Crystal  Symmetry  Case  Theory  Remark  Result
tetradymite-type Sb2SeTe2  -  Sb_i center  r2SCAN+rVV10 with HSE06 band edges  further charges may be stable  charge-state transition level (3+/2+) referenced to the VBM 0.34 eV; charge-state transition level (3+/2+) under the CBM 0.01 eV; charge-state transition level (2+/+) referenced to the VBM 0.34 eV; charge-state transition level (2+/+) under the CBM 0.00 eV; charge-state transition level (+/0) referenced to the VBM 0.34 eV; donor ionization energy (+/0) 0.00 eV
Bi2Ga4PSb  R3m  -  r2SCAN  -  lowest Γ-point phonon frequency excluding acoustic modes (imaginary reported as negative) 29.64 cm⁻¹